{"formula": "δ′-niobium nitride", "sg": "P63/mmc", "xc": "GGA-PBE", "cell volume V [Å³]": 42.93, "number of formula units Z": 2, "volume per atom [Å³]": 10.73}
{"formula": "tetragonal P2 Sc1 Ti2 Zr1", "sg": "I4mm", "xc": "optB88-vdW", "cell volume V (Z = 2) [Å³]": 199.4, "volume per atom [Å³]": 16.62}
{"formula": "hexagonal Mo1 Se4 W1", "sg": "P-6m2", "xc": "PBE+D3(BJ)", "cell volume V (6 atoms) [Å³]": 118.9}
{"formula": "B2 MgAu", "xc": "EAM (force field)", "cell volume V [Å³]": 38.17, "number of formula units Z": 1}
{"formula": "Cd4BeS5", "sg": "I-4", "xc": "HSE", "cell volume V [Å³]": 453.6, "number of formula units Z": 2, "volume per atom [Å³]": 22.68}
{"formula": "hexagonal O9 Rb1 Si3 V1", "sg": "P-6c2", "xc": "PBE+U", "cell volume V (28 atoms) [Å³]": 390.0}
{"formula": "orthorhombic Mg1 O4 Pt1 Zn1", "sg": "Imma", "xc": "r²SCAN", "cell volume V [Å³]": 307.4, "number of atoms in the cell": 28}
{"formula": "triclinic Mg2 Mn1 O6 W1", "sg": "P-1", "xc": "r²SCAN+U", "cell volume V (20 atoms) [Å³]": 225.4}
{"formula": "(SCl3)(SO3Cl)", "sg": "P-1", "xc": "r²SCAN+D4", "cell volume V [Å³]": 375.1, "number of formula units Z": 2}
{"formula": "Sb2Se2Te", "sg": "R3m", "xc": "HSE06+D3(BJ)", "cell volume V (hexagonal axes) [Å³]": 404.1, "number of formula units Z": 3, "volume per atom [Å³]": 26.94}
{"formula": "orthorhombic Cu2 Ru1", "sg": "Cmcm", "xc": "r²SCAN", "cell volume V [Å³]": 148.9, "number of formula units Z": 4}
{"formula": "hexagonal Al1 Cu4 Si1", "sg": "P-6m2", "xc": "GGA-PBEsol", "cell volume V [Å³]": 73.36, "number of atoms in the cell": 6}
{"formula": "trigonal B1 N2 Sc1", "sg": "P3m1", "xc": "MACE-MPA-0 (machine-learned potential)", "cell volume V (16 atoms) [Å³]": 157.7, "volume per atom [Å³]": 9.857}
{"formula": "NaGa(CO3)2", "sg": "R-3", "xc": "r²SCAN", "cell volume V (hexagonal axes) [Å³]": 302.1, "number of atoms in the cell": 30}
{"formula": "hexagonal Ag3 Al2 La1", "sg": "P6/mmm", "xc": "rev-vdW-DF2", "cell volume V (Z = 1) [Å³]": 124.0}
{"formula": "Sr6Ca2Mn5Fe3O24", "sg": "P2", "xc": "r²SCAN+U", "cell volume V (Z = 1) [Å³]": 440.4}
{"formula": "orthorhombic O6 Pd3 Zn1", "sg": "Cmmm", "xc": "r²SCAN+rVV10", "cell volume V [Å³]": 217.3, "number of atoms in the cell": 20}
{"formula": "orthorhombic Nb1 Si4 Ti2 W1", "sg": "Pmm2", "xc": "PET-OMAD-S (machine-learned potential)", "cell volume V (8 atoms) [Å³]": 118.0}
{"formula": "tetragonal Al5 As2 P3", "sg": "I-4m2", "xc": "DFT-LDA", "cell volume V [Å³]": 418.0, "number of formula units Z": 2}
{"formula": "trigonal As2 La1 Ni2 Zn1", "sg": "P-3m1", "xc": "SevenNet-0 (machine-learned potential)", "cell volume V [Å³]": 102.5, "number of formula units Z": 1, "volume per atom [Å³]": 17.08}
{"formula": "trigonal Cl3 K1 Rb2", "sg": "P-3m1", "xc": "r²SCAN", "cell volume V (6 atoms) [Å³]": 206.3, "volume per atom [Å³]": 34.38}
{"formula": "trigonal Ag1 F6 Pt1 Rb1", "sg": "P312", "xc": "r²SCAN", "cell volume V (9 atoms) [Å³]": 172.3, "volume per atom [Å³]": 19.14}
{"formula": "rhombohedral Al4 Co2 Ir1", "sg": "R-3m", "xc": "r²SCAN", "cell volume V (hexagonal axes, 21 atoms) [Å³]": 280.7}
{"formula": "rhombohedral Ca2 La1 Pa1 S6", "sg": "R3", "xc": "r²SCAN+rVV10", "cell volume V (hexagonal axes, 30 atoms) [Å³]": 801.3, "volume per atom [Å³]": 26.71}